r2SCAN meta-GGA gives BaMgCu2Si2 [P-3m1] an energy above hull of 77 meV/atom, a cohesive energy of 3.77 eV/atom, a states at Fermi level of 0.48 per eV per atom, an unenhanced Sommerfeld coefficient of 6.84 mJ/(mol K²) and a density of 4.89 g/cm³.
r2SCAN meta-GGA gives Sc5NS4 [I4/mmm] an energy above hull of 93 meV/atom, a cohesive energy of 5.72 eV/atom, a states at Fermi level of 0.40 per eV per atom, an unenhanced Sommerfeld coefficient of 9.4 mJ/(mol K²) and a density of 3.67 g/cm³.
r2SCAN meta-GGA predicts that Fe2Co [P2_1/m] has an energy above hull of 64 meV/atom, a cohesive energy of 4.79 eV/atom, a states at Fermi level of 0.36 per eV per atom, an unenhanced Sommerfeld coefficient of 2.58 mJ/(mol K²) and a density of 8.25 g/cm³.
r2SCAN meta-GGA gives Ca2PdPt [Fm-3m] an energy above hull of 18 meV/atom, a cohesive energy of 4.31 eV/atom, a states at Fermi level of 0.21 per eV per atom, an unenhanced Sommerfeld coefficient of 2.00 mJ/(mol K²), a density of 7.54 g/cm³ and a formation energy with spin-orbit coupling of -0.785 eV/atom.
r2SCAN+rVV10 predicts that Ca4Sb2N [I4/mmm] has an energy above hull of 58 meV/atom, a cohesive energy of 3.95 eV/atom, a states at Fermi level of 0.41 per eV per atom, an unenhanced Sommerfeld coefficient of 6.72 mJ/(mol K²), a density of 3.85 g/cm³ and a formation energy with spin-orbit coupling of -1.210 eV/atom.
r2SCAN meta-GGA predicts that Sc5PtAg4 [P4/mmm] has an energy above hull of 27 meV/atom, a cohesive energy of 4.21 eV/atom, a states at Fermi level of 0.65 per eV per atom, an unenhanced Sommerfeld coefficient of 15.3 mJ/(mol K²), a density of 7.27 g/cm³ and a formation energy with spin-orbit coupling of -0.480 eV/atom.
r2SCAN meta-GGA gives Pd9Sb2Te [P4/mmm] an energy above hull of 90 meV/atom, a cohesive energy of 3.98 eV/atom, a states at Fermi level of 0.71 per eV per atom, an unenhanced Sommerfeld coefficient of 19.9 mJ/(mol K²), a density of 11.13 g/cm³ and a formation energy with spin-orbit coupling of -0.280 eV/atom.
r2SCAN meta-GGA gives Ca3PtGa3 [C2/m] an energy above hull of 34 meV/atom, a cohesive energy of 3.64 eV/atom, a states at Fermi level of 0.62 per eV per atom, an unenhanced Sommerfeld coefficient of 10.22 mJ/(mol K²), a density of 5.25 g/cm³ and a formation energy with spin-orbit coupling of -0.710 eV/atom.